Crystal; Space group; Case; Method; Remark; Result
rhombohedral Ba2BiSbO6; -; bismuth antisite on the barium site; DD-RSH-CAM; further charges may be stable; "(0/+) thermodynamic transition level above the valence band edge 2.65 eV; (0/+) thermodynamic transition level below the conduction band edge 0.89 eV"
Y2ScN3; P-3m1; Zr on Y's site; HSE06; further charges may be stable; "(0/+) thermodynamic transition level above the valence band edge 0.99 eV; (0/+) thermodynamic transition level below the conduction band edge 0.00 eV"
alpha-quartz SiO2; -; fluorine substituting for oxygen; HSE06; -; "(−/+) thermodynamic transition level above the valence band edge 5.18 eV; (−/+) thermodynamic transition level below the conduction band edge 2.60 eV"
B4 ZnO; -; complex formed by the zinc vacancy and a hydrogen interstitial; HSE06; -; "(0/+) thermodynamic transition level above the valence band edge 0.23 eV; (0/+) thermodynamic transition level below the conduction band edge 2.30 eV; (−/0) thermodynamic transition level above the valence band edge 0.65 eV; (−/0) thermodynamic transition level below the conduction band edge 1.88 eV"
ordered CdGe0.5Si0.5As2; I-4; germanium vacancy; r2SCAN+rVV10 with HSE06 band edges; further charges may be stable; "(0/2+) thermodynamic transition level above the valence band edge 0.13 eV; (0/2+) thermodynamic transition level below the conduction band edge 0.88 eV; (3−/0) thermodynamic transition level above the valence band edge 0.92 eV; (3−/0) thermodynamic transition level below the conduction band edge 0.09 eV"
monoclinic HfO2; P2_1/c; complex formed by indium substituting for hafnium and scandium substituting for hafnium; PBE0; the host may rearrange around In_Hf–Sc_Hf(+1); (0/+) thermodynamic transition level above the valence band edge 0.75 eV
Cu2ZnGeSe2S2; Pmn2_1; aluminum substituting for germanium; HSE06; -; "(−/0) thermodynamic transition level above the valence band edge 0.06 eV; (−/0) thermodynamic transition level below the conduction band edge 1.40 eV"
ZnGaAsS; R3m; silicon substituting for gallium; HSE06; -; "(0/+) thermodynamic transition level above the valence band edge 1.90 eV; (0/+) thermodynamic transition level below the conduction band edge 0.02 eV"